Formula  Symmetry  Functional  Real part of the relative permittivity at 633 nm  Imaginary relative permittivity (2nk) at 633 nm
intermetallic Y5Cu4In  P4/mmm  r2SCAN meta-GGA  -1.1  11
PuOs2Si2 (plutonium osmium silicide)  I4/mmm  r2SCAN meta-GGA  2.4  14
intermetallic NiCuZnGa  P4mm  r2SCAN meta-GGA  -5.1  8.6
Au4In2Sn  R-3m  r2SCAN meta-GGA  -30  16
YbZnIn  P63/mmc  r2SCAN meta-GGA  -6.4  15
Mg2CuGe2 (magnesium copper germanide)  C2/m  r2SCAN meta-GGA  10  24
ScNiRhPd  Pmmm  r2SCAN meta-GGA  8.7  21
Cs3Ag2HgCl9 (cesium silver mercury chloride)  P-3m1  r2SCAN+rVV10  1.0  0.77
Pd7AlP2Te2  I4/mmm  r2SCAN meta-GGA  -12  28
intermetallic BaAg2Au4  I4/mmm  r2SCAN meta-GGA  -7.3  17
intermetallic Ba4Cu3Al  Pmm2  r2SCAN meta-GGA  -1.6  15
intermetallic NbV2Rh  Ama2  r2SCAN meta-GGA  -12  44
NiPSe  P213  r2SCAN meta-GGA  10  15
intermetallic MnNiPd2  P4/mmm  r2SCAN meta-GGA  1.8  21
Ti4GeC2Bi  P-6m2  r2SCAN meta-GGA  0.80  20
Sc2PdSi3 (scandium palladium silicide)  Fmmm  r2SCAN meta-GGA  6.8  22
Ni3IrTe8 (nickel iridium telluride)  C2/m  r2SCAN+rVV10  -6.5  21
Ba2AgTeO6  Fm-3m  r2SCAN meta-GGA  -0.71  2.3
HfNiRu2B (hafnium nickel ruthenium boride)  P4/mmm  r2SCAN meta-GGA  14  21
Hf5Si3N  P63/mcm  r2SCAN meta-GGA  8.1  18
Zr4TiCo  P4/mcc  r2SCAN meta-GGA  -3.3  23
CaLa2Ir2  P4/mbm  r2SCAN meta-GGA  0.73  23
LaZrGe3  P63/mmc  r2SCAN meta-GGA  9.4  22
intermetallic Ca2Zn3Ga2  C2/m  r2SCAN meta-GGA  -11  20
YbSeO4  Cmcm  r2SCAN meta-GGA  2.5  0.01
L21 Ru2FeSi  -  r2SCAN meta-GGA  15  27
intermetallic ScPt6Sn  P4/mmm  r2SCAN meta-GGA  3.4  29
Ca4Hg3Cd  R-3m  r2SCAN meta-GGA  -8.7  7.2
Y2Rh5SnSi2  P4/mbm  r2SCAN meta-GGA  1.1  15
intermetallic YCoIr  Imma  r2SCAN meta-GGA  -0.82  25
intermetallic Mo5Mn  Cmmm  r2SCAN meta-GGA  -6.1  32
Ta2CrB6 (tantalum chromium boride)  P6/mmm  r2SCAN meta-GGA  -7.0  21